Simulation summary

r2SCAN meta-GGA gives Co6 Fe1 Ge3 Ti2 [Immm, No. 71] a unit-cell volume (Z = 2) of 288.5 Å³ and a volume per atom of 12.02 Å³.